ZrSe4 (space group No. 164) by r2SCAN+rVV10 => net moment per formula unit 0.00 μB
V3ReS6Se2 (space group No. 44) by rVV10 (remark: another spin order may be lower) => total spin moment 1.78 μB per formula unit
BaUS3 (space group Imma) by r2SCAN+rVV10 => magnetic moment 2.0 μB per formula unit
Ba4Co2Cr2O9 (space group No. 42) by DFT (r2SCAN) => net magnetic moment per formula unit 0.00 μB
Nb4CrSi3 (space group No. 140) by DFT-PBEsol => net magnetic moment per formula unit 0.00 μB
ZrFeNi4 (space group No. 216) by DFT (r2SCAN) => magnetic moment per formula unit 4.15 μB
Ag2NpO4 (space group C2/m) by DFT (r2SCAN) => magnetic moment 0.00 μB/formula unit
MgAg4 (space group I4/m) by r2SCAN+rVV10 => total magnetic moment per formula unit 0.00 μB